DFT results

zinc-blende BeTe(110) grown on cubic Ba₂MgWO₆(110) | r2SCAN+rVV10 with HSE06 band edges | valence band discontinuity ΔE_v (positive if higher in BeTe) 3.38 eV | conduction band discontinuity ΔE_c (positive if higher in BeTe) 1.47 eV
cubic InSb(110) grown on orthorhombic BaZnOS(110) | r2SCAN+rVV10 with HSE06 band edges | valence band discontinuity ΔE_v (positive if higher in InSb) 1.22 eV | conduction band discontinuity ΔE_c (positive if higher in InSb) -2.07 eV
CaFe2O4-type SrY₂O₄(001) grown on cubic SrTiO₃(110) | r2SCAN+rVV10 with HSE06 band edges | valence band discontinuity ΔE_v (positive if higher in SrY₂O₄) -0.0981 eV | conduction band discontinuity ΔE_c (positive if higher in SrY₂O₄) 1.87 eV
monoclinic MgV₂O₆(001) grown on cubic SiGe(110) | r2SCAN+rVV10 with HSE06 band edges | valence band discontinuity ΔE_v (positive if higher in MgV₂O₆) -3.26 eV | conduction band discontinuity ΔE_c (positive if higher in MgV₂O₆) -0.28 eV